Computed values

According to PBEsol, tetragonal intermetallic Mg<sub>2</sub>Pd<sub>3</sub>Zn [P4/mmm] has a volume of the unit cell of 89.40 Å³ and a number of atoms in the cell of 6.
According to r2SCAN, orthorhombic RbAgAc<sub>2</sub>F<sub>8</sub> (rubidium silver actinium fluoride) [Pmmm] has a volume of the unit cell (Z = 1) of 219.0 Å³.
At the r2SCAN+rVV10 level, monoclinic ZrRuF<sub>8</sub> (zirconium ruthenium fluoride) [P2<sub>1</sub>/c] shows a volume of the unit cell (Z = 4) of 478.4 Å³.
According to PBEsol, monoclinic Cd<sub>4</sub>ZnS<sub>3</sub>Se<sub>2</sub> [Cm] has a volume of the unit cell of 494.7 Å³, a number of formula units Z of 2 and a volume per atom of 24.74 Å³.
According to r2SCAN, Li4SrAs2 [R-3m] has a volume of the unit cell (hexagonal axes, Z = 3) of 403.2 Å³.
At the r2SCAN level, Sr2NiGa [R3m] shows a volume of the unit cell (hexagonal axes) of 383.3 Å³ and a number of atoms in the cell of 12.
At the r2SCAN level, cubic Sc<sub>2</sub>Ni<sub>2</sub>Se<sub>7</sub> (scandium nickel selenide) [Fd-3m] shows a volume of the unit cell of 1804 Å³ and a number of atoms in the cell of 88.
At the rSCAN level, SrPd2ZnAl [I-4m2] shows a volume of the unit cell of 200.0 Å³ and a number of atoms in the cell of 10.
According to PET-OMat-S (machine-learned potential), tetragonal intermetallic Pt<sub>3</sub>Ag<sub>2</sub>Cu<sub>7</sub> [P-4m2] has a volume of the unit cell of 165.4 Å³ and a number of formula units Z of 1.
According to PET-OMat-S (machine-learned potential), orthorhombic intermetallic Ni<sub>3</sub>Cu<sub>2</sub>Al<sub>5</sub> [Cmmm] has a volume of the unit cell of 249.2 Å³ and a number of formula units Z of 2.
According to r2SCAN, Ga2PAs [P3m1] has a volume of the unit cell of 85.81 Å³ and a number of atoms in the cell of 4.
At the r2SCAN+U level, trigonal NaTlNiF<sub>6</sub> (sodium thallium nickel fluoride) [P-31c] shows a volume of the unit cell of 247.9 Å³ and a number of atoms in the cell of 18.
According to PBEsol, monoclinic PtFeP<sub>2</sub> (platinum iron phosphide) [P2<sub>1</sub>/m] has a volume of the unit cell (8 atoms) of 103.3 Å³ and a volume per atom of 12.91 Å³.
At the HSEsol level, rock-salt NaF [Fm-3m] shows a volume of the unit cell (Z = 4) of 96.24 Å³ and a volume per atom of 12.03 Å³.
According to r2SCAN+rVV10, Ba2ScTaSe6 [R-3m] has a volume of the unit cell (hexagonal axes) of 1645 Å³ and a number of formula units Z of 6.
According to r2SCAN, Ba2In2O5 [P21/c] has a volume of the unit cell of 411.1 Å³ and a number of formula units Z of 2.
According to r2SCAN+rVV10, SrLa2Y5NiBi6S2 [R3m] has a volume of the unit cell (hexagonal axes) of 1481 Å³, a number of atoms in the cell of 51 and a volume per atom of 29.04 Å³.
At the r2SCAN level, cubic tantalum oxide nitride (TaON) [P2<sub>1</sub>3] shows a volume of the unit cell (12 atoms) of 125.5 Å³.
At the r2SCAN level, rhombohedral CaGa<sub>2</sub>P<sub>2</sub>O<sub>7</sub> [R32] shows a volume of the unit cell (hexagonal axes) of 529.9 Å³ and a number of atoms in the cell of 36.
At the r2SCAN level, tetragonal Zr<sub>5</sub>Ga<sub>2</sub>Si (zirconium gallium silicide) [I4/mcm] shows a volume of the unit cell (Z = 4) of 628.2 Å³ and a volume per atom of 19.63 Å³.
At the LDA level, trigonal tin sesquiselenide (Sn<sub>2</sub>Se<sub>3</sub>) [P-3m1] shows a volume of the unit cell (Z = 1) of 128.0 Å³ and a volume per atom of 25.61 Å³.
According to r2SCAN, monoclinic AuGa<sub>3</sub>O<sub>6</sub> (gold gallium oxide) [P2<sub>1</sub>/m] has a volume of the unit cell of 243.2 Å³ and a number of formula units Z of 2.
According to r2SCAN, rhombohedral tantalum monosulfide (TaS) [R-3m] has a volume of the unit cell (hexagonal axes) of 93.75 Å³, a number of formula units Z of 3 and a volume per atom of 15.62 Å³.
According to r2SCAN+rVV10, orthorhombic plumbous hydroxide (Pb(OH)<sub>2</sub>) [Fdd2] has a volume of the unit cell of 501.6 Å³, a number of formula units Z of 8 and a volume per atom of 12.54 Å³.
At the r2SCAN level, cubic technetium(VI) oxide (TcO<sub>3</sub>) [Pm-3m] shows a volume of the unit cell (Z = 1) of 52.02 Å³.
According to r2SCAN+rVV10, hexagonal AcCl<sub>2</sub>F [P6<sub>3</sub>/mmc] has a volume of the unit cell of 200.2 Å³ and a number of atoms in the cell of 8.
At the r2SCAN+rVV10 level, RuAl12 [Im-3] shows a volume of the unit cell (Z = 2) of 414.2 Å³.
At the MACE-MPA-0 (machine-learned potential) level, rhombohedral GaBAs<sub>2</sub> [R3m] shows a volume of the unit cell (hexagonal axes, 12 atoms) of 225.7 Å³.
At the r2SCAN+rVV10 level, monoclinic Tl<sub>2</sub>Cu<sub>2</sub>SiSe<sub>4</sub> [C2] shows a volume of the unit cell (18 atoms) of 409.0 Å³.
At the r2SCAN level, rhombohedral La<sub>2</sub>PSe [R-3m] shows a volume of the unit cell (hexagonal axes) of 338.4 Å³, a number of atoms in the cell of 12 and a volume per atom of 28.20 Å³.
At the r2SCAN+U level, orthorhombic BaCo<sub>2</sub>O<sub>4</sub> (barium cobalt oxide) [Pmmn] shows a volume of the unit cell of 345.2 Å³, a number of formula units Z of 4 and a volume per atom of 12.33 Å³.
According to optPBE-vdW, Ga4NP2As [P3m1] has a volume of the unit cell (Z = 1) of 155.5 Å³ and a volume per atom of 19.43 Å³.